## SiPNCl6 in P-1, No. 2
r2SCAN+D4 results
density: 2.13 g/cm^3
formation energy with respect to competing phases: 110 meV atom⁻¹

## Ni4CuZnSi2 in P4/mmm, No. 123
r2SCAN meta-GGA results
density: 7.98 g/cm^3
cohesion energy: 4.51 eV atom⁻¹
density of states at the Fermi level: 0.443 per eV per atom

## TiReTc in P-3m1, No. 164
GGA-PBEsol results
density: 12.70 g/cm^3
density of states at the Fermi level: 0.31 per eV per atom

## Sr2PbTeO6 in C2/m, No. 12
r2SCAN meta-GGA results
density: 6.59 g/cm^3
formation energy with respect to competing phases: 39 meV atom⁻¹
cohesion energy: 4.66 eV atom⁻¹

## CsLi2PS4 in I-42m
r2SCAN meta-GGA results
density: 2.61 g/cm^3
cohesion energy: 3.46 eV atom⁻¹

## K2NiMnCl6 in P4/m, No. 83
r2SCAN+U results
density: 2.85 g/cm^3
formation energy with respect to competing phases: 23 meV atom⁻¹

## UNiSi in Pnma
r2SCAN meta-GGA results
density: 10.64 g/cm^3
formation energy with respect to competing phases: 31 meV atom⁻¹
cohesion energy: 5.48 eV atom⁻¹
density of states at the Fermi level: 0.67 per eV per atom

## CsHf2Se6 in Immm, No. 71
HSE06 hybrid DFT results
density: 6.70 g/cm^3